## monoclinic ScAsO₄ in P2/c
HSE06+BSE results
electron–hole binding energy of the lowest direct excitonic state: 0.662 eV
photon energy of the first optically allowed exciton resonance: 4.552 eV
n_BSE(589 nm): 2.167

## triclinic BiCdAsO₅ in P-1
HSE06+BSE results
electron–hole binding energy of the lowest direct excitonic state: 0.529 eV
n_BSE(589 nm): 2.235

## orthorhombic NbTaNa₂O₆ in Imm2
HSE06+BSE results
electron–hole binding energy of the lowest direct excitonic state: 0.420 eV
n_BSE(589 nm): 2.280

## α-quartz SiO2 in P3221
HSE06+BSE results
electron–hole binding energy of the lowest direct excitonic state: 1.240 eV
n_BSE(589 nm): 1.596
observed: exciton binding energy 0.6 eV (α-quartz, single crystal, approximate, absorption edge minus first exciton peak), refractive index 1.55 (quartz, average index)